Simulation summary

formula & symmetry & case & functional & remark & result \\
\hline
Sr2InGaO5 & Cmc21 & - & r2SCAN shifted to the HSE06 gap & - & RI at 589 nm (along a) 1.97; real part of the refractive index for E ∥ b at 589 nm 1.94; c-axis refractive index at 589 nm 1.92 \\
RuAl(110) in contact with C-terminated WC(0001) (tungsten carbide structure) & - & - & r2SCAN+rVV10 & - & work of separation 5.82 J m-2; min(W_sep, 2γ_metal) 5.40 J m-2; wetting angle θ 0 deg; metal–substrate distance 1.52 Å \\
Fe2AsS3 & Pm & - & DFT (r2SCAN) & - & G 116 GPa; Young's modulus (Y) 273 GPa \\
CoY₂La & Cmcm, no. 63 & - & DFT (r2SCAN) & - & product of resistivity and electron mean free path along the least favourable axis 34.9 ×10⁻¹⁶ Ω m² \\
SmCuTeS & Pbca & - & DFT (r2SCAN) & 4f levels left out & hull distance 0.0 meV atom⁻¹; ρ 6.82 g/cm³; ΔE_f with SOC -1.392 eV/atom \\
Al₇Co₂Nb₂Ta & Cm, no. 8 & +1.5% uniaxial deformation along [010] & DFT (PBEsol) & - & V/N 14.9 Å³/atom \\
AuS & C2/m, no. 12 & evaluated at temperature T = 600 K & r2SCAN+rVV10 & - & median v_g (heat carriers, highest-κ direction) 2.4 km s⁻¹; median relaxation time of heat-carrying phonons along the highest-κ direction 9.3 ps \\
zircon-type ZrSiO₄ & - & - & r2SCAN+rVV10 & - & net spin moment 0.00 Bohr magnetons per atom \\
ZrMg₂Sc₃ & P4/mmm, no. 123 & - & DFT (r2SCAN) & - & magnesium electric field gradient (V_zz) -0.51 ×10²¹ V/m²; asymmetry parameter of the electric field gradient at Mg 0.00; absolute value of eQV_zz/h at the magnesium nucleus 2.44 MHz; highest nuclear quadrupole resonance frequency of magnesium 0.732 MHz; zirconium electric field gradient (V_zz) 3.37 ×10²¹ V/m²; asymmetry parameter of the electric field gradient at Zr 0.00 \\
Fe₄B₆O₁₂S & Cm, no. 8 & - & r2SCAN+U & - & Curie–Weiss temperature -102 K \\
alpha-Li₃BN₂ & - & hole transport & HSE06 + spin-orbit coupling & - & thermopower at 300 K for a doping level of 1e+18 cm⁻³ 681 μV/K; thermopower at 300 K for a doping level of 1e+19 cm⁻³ 483 μV/K; thermopower at 300 K for a doping level of 1e+20 cm⁻³ 285 μV/K; thermopower at 300 K for a doping level of 1e+21 cm⁻³ 96 μV/K \\
ZnHgSeTe & P3m1 & - & Stillinger-Weber (force field) & without LO-TO splitting & highest phonon wavenumber at q = 0 (without LO–TO splitting) 305 cm-1 \\
C₁₂H₁₂CdO₆ & C2/c, no. 15 & - & hybrid DFT (HSE06) & - & calculated band gap E_g 3.13 eV \\
Sr6Ag5 & Immm & - & DFT (r2SCAN) & - & ε_1 at 633 nm -4.0; imaginary part of the dielectric function at 633 nm 6.3 \\
CaScAsO & Pmma & - & r2SCAN + spin-orbit coupling & - & spin-orbit-induced spin splitting in the valence band 0.00 meV; VB spin-splitting coefficient α 0.00 eV Å; conduction band spin-splitting energy 0.00 meV; k-linear conduction-band spin-splitting coefficient 0.00 eV Å \\
sinoite (Si₂N₂O) & - & defect pair of hydrogen in an interstitial position and a nitrogen monovacancy (Hᵢ–V_{N}) & hybrid DFT (HSE06) & v_N–H_i can rearrange into a lower defect & total spin moment for q = +2 0 μ_B; total spin moment for q = -2 0 μ_B \\
NiYSi & Pnma, no. 62 & - & DFT (r2SCAN) & - & absorption cross section per unit volume of a small sphere in water from 400 to 700 nm 16 μm²/μm³; absorption cross section per unit volume of a small sphere in water from 700 to 1350 nm 7.2 μm²/μm³ \\
W₇Ta & C2/m, no. 12 & +0.8% uniaxial deformation along [100] & hybrid DFT (HSE06) & - & V/N 16.1 Å³/atom \\
TcCaF₆ & Fm-3m, no. 225 & - & DFT (PBEsol) & without LO-TO splitting & highest phonon wavenumber at q = 0 (without LO–TO splitting) 651 cm-1 \\
Mg2Pb2Se3Te & Cm & - & DFT (r2SCAN) & - & harmonic mean of the directional hole effective masses 0.376 m₀ \\
SiCl₂ & C2/c, no. 15 & - & r2SCAN+rVV10 & - & number of 3p electrons per silicon atom in filled states 2.3; number of 3p electrons per chlorine atom in filled states 5.3; mean energy of the filled chlorine 3p states measured from the valence band edge -3.08 eV \\
OsY & Pm-3m, no. 221 & - & DFT (r2SCAN) & - & ρ 11.77 g/cm³; cohesive energy E_c 6.12 eV/atom; DOS(E_F) 1.059 per eV per atom \\
PbSe₃ & P2₁/m, no. 11 & hole transport & HSE06 + spin-orbit coupling & - & thermopower at 600 K for a doping level of 1e+18 cm⁻³ 254 μV/K; thermopower at 600 K for a doping level of 1e+19 cm⁻³ 403 μV/K; thermopower at 600 K for a doping level of 1e+20 cm⁻³ 229 μV/K; thermopower at 600 K for a doping level of 1e+21 cm⁻³ 74 μV/K \\
VNbCuO₆ & P1, no. 1 & - & hybrid DFT (HSE06) & - & calculated band gap E_g 3.68 eV \\